Computed values

Ti3SnSe8 (P-3m1), 2D sheet, 2-layer-thick film
functional: PBE+D3(BJ)
cleavage energy: 0.5 J/m²

rhombohedral boron nitride, 2D sheet, 4-layer-thick film
functional: rev-vdW-DF2
cleavage energy: 0.4 J/m²

BiSbSe3 (R3m), 2D sheet, 2-layer-thick film
functional: DFT (LDA)
cleavage energy: 0.3 J/m²

MnReS4 (P-1), 2D sheet, 1-layer slab
functional: PBE+D3(BJ)
cleavage energy: 0.5 J/m²